{"compound": "LiPF6", "space_group": "No. 225", "method": "r²SCAN", "volume of the unit cell (Z = 4) [Å³]": 381.3, "volume per atom [Å³]": 11.92}
{"compound": "cubic CoSe2", "space_group": "Pa-3", "method": "GGA-PBEsol", "unit cell volume [Å³]": 188.5, "number of formula units Z": 4}
{"compound": "CrCoP", "space_group": "No. 62", "method": "CHGNet 0.3.0 (machine-learned potential)", "unit cell volume (12 atoms) [Å³]": 134.9}
{"compound": "CrW3Cu4Al4", "space_group": "No. 107", "method": "MACE-MPA-0 (machine-learned potential)", "unit cell volume (Z = 2) [Å³]": 336.0}
{"compound": "CsBi3Se5", "space_group": "No. 62", "method": "vdW-DF2", "unit-cell volume [Å³]": 1312, "number of atoms in the cell": 36, "volume per atom [Å³]": 36.45}
{"compound": "Ag10PtAu", "space_group": "No. 69", "method": "r²SCAN", "volume of the unit cell (Z = 4) [Å³]": 819.3}
{"compound": "W2RuNi", "space_group": "No. 123", "method": "HSE03", "conventional cell volume [Å³]": 55.11, "number of atoms in the cell": 4, "volume per atom [Å³]": 13.78}
{"compound": "Hg3SeTe2", "space_group": "No. 156", "method": "PET-OMAD-S (machine-learned potential)", "unit cell volume [Å³]": 196.2, "number of formula units Z": 1}
{"compound": "CuMg5Ni2O8", "space_group": "No. 123", "method": "r2SCAN+U", "volume of the unit cell [Å³]": 147.5, "number of atoms in the cell": 16}
{"compound": "Lu2FeN3", "space_group": "Immm", "method": "r²SCAN", "cell volume [Å³]": 142.1, "number of formula units Z": 2}
{"compound": "ZnTe", "method": "WC", "cell volume (8 atoms) [Å³]": 223.8, "volume per atom [Å³]": 27.98}
{"compound": "beta-Zn2P2O7", "method": "GGA-PBEsol", "unit-cell volume [Å³]": 236.7, "number of atoms in the cell": 22, "volume per atom [Å³]": 10.76}
{"compound": "Ba3ZnCdSb4", "space_group": "No. 8", "method": "AM05", "volume of the conventional unit cell (18 atoms) [Å³]": 604.0, "volume per atom [Å³]": 33.56}
{"compound": "Nb6WBi", "space_group": "No. 129", "method": "r²SCAN", "cell volume (Z = 2) [Å³]": 311.0, "volume per atom [Å³]": 19.44}
{"compound": "Li2GaPTe", "space_group": "No. 123", "method": "GGA-PBEsol", "unit cell volume (Z = 1) [Å³]": 97.78, "volume per atom [Å³]": 19.56}
{"compound": "LiCa2AgCl6", "space_group": "No. 146", "method": "HSE", "conventional cell volume (hexagonal axes, 30 atoms) [Å³]": 750.1}